DFT results

r2SCAN, against HSE06's band edges predicts that interstitial Cl in PbZrO3 in Pbam has a donor ionization energy ΔE_D from the conduction band edge of 2.59 eV, an energy of the defect's acceptor level (E_VBM = 0) of 1.27 eV and an energy separation between the deepest defect level and the nearest band edge of 1.27 eV. r2SCAN+rVV10, against HSE06's band edges gives interstitial N in TiS3 in P21/m a donor ionization energy ΔE_D from the conduction band edge of 0.73 eV, an energy of the defect's acceptor level (E_VBM = 0) of 0.56 eV and an energy separation between the deepest defect level and the nearest band edge of 0.52 eV. r2SCAN, against HSE06's band edges predicts that Pb on Bi's site in α-Bi2O3 in P21/c has a donor ionization energy ΔE_D from the conduction band edge of 2.35 eV, an energy separation between the deepest defect level and the nearest band edge of 1.02 eV and a dopant acceptor level above the VBM of 1.02 eV. r2SCAN, against HSE06's band edges gives an interstitial H atom in orthorhombic Cu2BeSiTe4 in Pmn2_1 a donor ionization energy ΔE_D from the conduction band edge of 0.79 eV, an energy of the defect's acceptor level (E_VBM = 0) of 0.09 eV, an energy separation between the deepest defect level and the nearest band edge of 0.09 eV and a formation energy of interstitial H⁺ with the Fermi level at the valence band maximum of 1.76 eV. r2SCAN, against HSE06's band edges predicts that Mn replacing Si in monoclinic KSi2P3 in C2/c has a donor ionization energy ΔE_D from the conduction band edge of 1.31 eV, an energy of the defect's acceptor level (E_VBM = 0) of 1.20 eV and an energy separation between the deepest defect level and the nearest band edge of 0.48 eV. r2SCAN, against HSE06's band edges predicts that an interstitial Cl atom in K2NiF4-type Ca2SiO4 has a donor ionization energy ΔE_D from the conduction band edge of 4.19 eV. r2SCAN, against HSE06's band edges predicts that a Ta-on-Lu antisite defect in M-type LuTaO4 has a donor ionization energy ΔE_D from the conduction band edge of 0.80 eV, an energy of the defect's acceptor level (E_VBM = 0) of 5.18 eV and an energy separation between the deepest defect level and the nearest band edge of 1.77 eV. r2SCAN, against HSE06's band edges gives Ag on Mg's site in MgBeSn2P4 in I-4 a donor ionization energy ΔE_D from the conduction band edge of 1.66 eV, an energy of the defect's acceptor level (E_VBM = 0) of 0.60 eV, an energy separation between the deepest defect level and the nearest band edge of 0.60 eV, a photon energy ħω_max at the maximum of the defect emission band of 1.13 eV and a classical capture barrier of 2.31 eV. r2SCAN+rVV10, against HSE06's band edges gives the O vacancy in cubic Ba2PtHfO6 in Fm-3m a donor ionization energy ΔE_D from the conduction band edge of 2.33 eV and an energy separation between the deepest defect level and the nearest band edge of 1.17 eV.